Simulation summary

Within r2SCAN + spin-orbit coupling, Ni8Rh2Zn (C2/m, no. 12) is found to have a bound on the energy product of 84 kJ/m³ and a spin magnetisation of 0.65 T.